First-principles data

Ca3AlN3 in P21/c, #14, holes
functional: HSE06 with spin–orbit coupling
Seebeck coefficient S at T = 300 K and doping concentration 1e+18 cm⁻³: 740 μV K⁻¹
Seebeck coefficient S at T = 300 K and doping concentration 1e+19 cm⁻³: 542 μV K⁻¹
Seebeck coefficient S at T = 300 K and doping concentration 1e+20 cm⁻³: 344 μV K⁻¹
Seebeck coefficient S at T = 300 K and doping concentration 1e+21 cm⁻³: 152 μV K⁻¹

(110) Gd4Mo4O11 surface in Pbam, #55, terminated by 2 Mo, with Mo2O2 beneath, from the bulk band edges
functional: r²SCAN+U
conduction band minimum below the vacuum level: 3.1 eV

Ga5AlP4As2 in P3m1, #156, -2% axial strain in the [11-20] direction
functional: HSE
computed VBM–CBM gap: 0.9 eV

(10-10) Ta4GaC3 surface in P63/mmc, #194
functional: r²SCAN
surface energy: 2.3 J/m^2

Pd12Bi3Sb in P4/mmm, #123
functional: r²SCAN
spectral extent of optical hyperbolicity: 0.00 eV
average interband dielectric loss factor ε″ over the 800–2500 nm band: 23

Zr4P2Se3S in Pm, -1.5% uniaxial strain along [100]
functional: r²SCAN+D3(BJ)
energy relative to the unstrained structure: 2.244 meV per atom
uniaxial tensile stress (negative in compression): -2.198 GPa

AlBN2 in Pc
functional: GW (G0W0@HSE06)
computed VBM–CBM gap: 4.4 eV

RhIn8Bi2 in Cm, #8
functional: r²SCAN
unscreened plasma frequency: 4.20 eV
root mean square (RMS) electron velocity on the Fermi surface: 6.30 ×10⁵ m/s
bulk resistivity × electron mean free path: 19.3 ×10⁻¹⁶ Ω m²
minimum plasma energy ħω_p: 3.27 eV
maximum Drude plasma frequency: 5.05 eV
product of resistivity and electron mean free path along the most favourable axis: 14.7 ×10⁻¹⁶ Ω m²